Calculated properties

IrSr2O4 in I4/mmm, (001) surface plane, top layer O, then Sr
functional: r2SCAN meta-GGA
surface energy γ: 0.8 J/m2

alpha-TeVO4 in P2_1/c, (001) surface plane, 12.1 Å thick
functional: r2SCAN+rVV10
remark: doubtful: it includes the strain energy of another functional's geometry
surface energy γ: 0.7 J/m2